ZnMnS2 (space group P3m1, no. 156) | r2SCAN | volumetric mass density: 3.73 g/cc | ΔE vs. competing phases: 17 meV atom⁻¹ | cohesive energy Ec: 3.68 eV per atom
KPd2S3 (space group R-3m, no. 166) | HSE06 | calculated smallest direct band-gap energy Eg,dir: 1.79 eV | calculated fundamental gap including spin–orbit effects: 1.76 eV
Nb3SI3Br4 (space group P3m1, no. 156) | r2SCAN+rVV10 | ΔE(VB1–VB2): 0.00 eV
C13H10ClNO (space group P-1, no. 2) | r2SCAN+rVV10 | effective electron mass at 12° to the [10−1] direction: 4.0 m_0 | electron mass in a direction 31° away from the perpendicular to the b–c plane: 4.8 m_0 | electron effective mass at 7° from the normal to the ac plane: 29 m_0
MnRuNiAl (space group F-43m, no. 216), +2.25% [001] uniaxial strain, lateral dimensions fixed | PBEsol | lowest optical-branch frequency at the BZ center (negative for an imaginary mode): 189.7 cm^-1
Mg3Au7 (space group C2/m, no. 12) | r2SCAN | unscreened Drude plasma energy: 7.01 eV | lowest unscreened intraband plasma energy over electric-field directions: 6.38 eV | localised surface plasmon Q factor (−ε1/ε2) for 633 nm light: 1.5 | percentage of solar radiation absorbed by an opaque slab: 20 % | luminous transmittance T_lum for a 10 nm thin film: 33 % | spectral width of the hyperbolic regime: 0.00 eV
ordered Hf0.5Ti0.5O2 (space group P212121, no. 19) | r2SCAN | ε∞: 5.22 | lowest optical phonon frequency ω_opt(Γ): 80 cm^-1 | maximum zone-center phonon frequency with LO-TO splitting: 835 cm^-1 | mean infrared-active phonon frequency: 133 cm^-1 | minimum principal static dielectric constant εs,min: 41.3
beta-silicon nitride (space group P63/m, no. 176), H_{i}-Ge_{Si} pair | r2SCAN (remark: some electrons of Ge_Si–H_i(-3) may be the host's own) | (−1/−3) defect level above the top of the valence band: 4.82 eV
Na11Li5Ba14N6 (space group F-43m, no. 216) | r2SCAN | minimum barium–nitrogen bond distance d_min: 2.46 Å | minimum lithium–nitrogen bond distance d_min: 2.61 Å | minimum Li–Li interatomic distance: 3.41 Å | minimum sodium–lithium bond distance d_min: 3.53 Å | minimum Na–Na interatomic distance: 3.79 Å | minimum sodium–barium bond distance d_min: 3.86 Å
NaHTe (space group P21/m, no. 11) | PBEsol | cell volume per atom: 23 Å³ per atom
P42/mnm SnO2(100) on R-3m CaCN2(01-12) | r2SCAN+rVV10 | interfacial work of separation: 0.83 J/m^2 | shortest nearest-neighbor distance across the interface: 2.16 Å | interface dipole (ID): 1.63 eV
IrSbSe4 (space group C2/m), at 300 K | r2SCAN+rVV10 | cubic anharmonicity of the forces at classical thermal amplitudes as a percentage of the harmonic term: 14 | percentage share of four-phonon interactions in the scattering of heat-conducting phonons: 5 | percentage of lattice thermal conductivity from wave-like tunnelling: 0.00
In2Te2Se (space group Cc, no. 9), conduction electrons | r2SCAN + SOC | Seebeck coefficient S at T = 600 K and doping concentration 1e+18 cm⁻³: -381 μV K⁻¹ | Seebeck coefficient S at T = 600 K and doping concentration 1e+19 cm⁻³: -210 μV K⁻¹ | Seebeck coefficient S at T = 600 K and doping concentration 1e+20 cm⁻³: -142 μV K⁻¹ | Seebeck coefficient S at T = 600 K and doping concentration 1e+21 cm⁻³: -78 μV K⁻¹
PbNi(SeO4)2 (space group R-3, no. 148) | HSE06 | magnitude of the largest Ni magnetic moment within atomic spheres: 1.74 μ_B
Ca2RhIr3Ge4 (space group P-4m2, no. 115) | r2SCAN | number of electrons in occupied 4d states per Rh atom: 8.5 | DOS-weighted average of E − EF over occupied Rh 4d states: -2.86 eV | number of electrons in occupied 5d states per Ir atom: 8.2 | DOS-weighted average of E − EF over occupied Ir 5d states: -3.09 eV | number of electrons in occupied 4s states per Ge atom: 1.5 | DOS-weighted average of E − EF over occupied Ge 4s states: -9.49 eV
SnGeOF2 (space group C2/m, no. 12), for T = 300 K | r2SCAN+rVV10 | upper cut-off frequency enclosing 50% of the integrated spectral thermal conductivity κ(ω) for 100 nm grains: 40 cm^-1 | upper cut-off frequency enclosing 90% of the integrated spectral thermal conductivity κ(ω) for 100 nm grains: 405 cm^-1